1. CaMnTc2O6 (Pmc21): r²SCAN+U unit cell volume 223.4 Å³, number of atoms in the cell 20
2. rhombohedral Mg$_{2}$GaBiO$_{6}$ (R3): HSE06 unit-cell volume (hexagonal axes, 30 atoms) 326.3 Å³